First-principles data

Calculations on a Mg_Ru center in RuB (space group P-6m2, hexagonal) (substitution level 1/18) with r2SCAN+SOC (remark: doubtful: it includes the strain energy of another functional's geometry) yield a substitution energy of 2.4 eV. Calculations on a Sc_Fe center in linzhiite (FeSi2) (substitution level 1/8) with DFT-r2SCAN (remark: doubtful) yield a substitution energy of 2.4 eV. Calculations on W substituting for Mo in VMo2CrN4 (space group P-6m2) (1 in 8) with r2SCAN+rVV10 yield a substitution energy of 0.4 eV. Calculations on P substituting for O (site 2 of 2) in Y3ScO6 (space group R-3) (1 in 24) with MACE-MPA-0 (machine-learned potential) yield a substitution energy of 6.8 eV. Calculations on an In_Mg center (next to 8 Pt and 4 Zn) in ordered Mg0.75Zn0.25Pt (space group C2/m, monoclinic) (substitution level 1/12) with DFT (LDA) (remark: doubtful: it includes the strain energy of another functional's geometry) yield a substitution energy of 1.0 eV. With vdW-DF2, we obtain for a Se_Ga center in Ga2S2Te (space group I4_1md, tetragonal) (substitution level 1/12) (remark: doubtful: it includes the strain energy of another functional's geometry) a substitution energy of 3.2 eV. Calculations on a Mn_Ir center in Mg2IrAl3 (space group R-3m, rhombohedral) (substitution level 1/8) with DFT-HSE06 yield a substitution energy of 2.1 eV. With DFT-r2SCAN, we obtain for a Zr_Ti center in Ti6PdSn (space group Pm-3, cubic) (substitution level 1/24) a substitution energy of 0.2 eV. Calculations on a Hf_Ta center in Ta2Co (space group I4/mcm, tetragonal) (substitution level 1/16) with rev-vdW-DF2 (remark: doubtful: it includes the strain energy of another functional's geometry) yield a substitution energy of 0.0 eV. Calculations on a Pb_Sn center in LiScPdSn (space group F-43m, cubic) (substitution level 1/8) with DFT-r2SCAN yield a substitution energy of 0.6 eV. With PET-OMat-S (machine-learned potential), we obtain for Sb substituting for Be in wurtzite BeO (space group P63mc) (1 in 24) a substitution energy of 9.8 eV. With PET-MAD-S 1.6 (machine-learned potential), we obtain for La substituting for Sc (9-fold site) in Sc6Ru5Sn (space group C2/m) (1 in 12) a substitution energy of 1.5 eV.